Calculated properties

InGa2B2N5 (R3m), at 1.5 GPa
functional: HISS
calculated E$_g$^dir: 3.043 eV

Mg3Fe4Mo6O24 (P-1)
functional: r2SCAN+U
magnetic moment: 0.0 Bohr magnetons per atom

ScZr$_3$Rh$_4$ (Pmmm)
functional: r²SCAN
density of electronic states at ε$_F$: 0.79 per eV per atom

α-Pt$_2$Si (112)/orthorhombic BaMgF$_4$ (010)
functional: r2SCAN+rVV10
remark: this method failed a lab check: work of separation
work of separation W$_{sep}$: 0.52 J m⁻²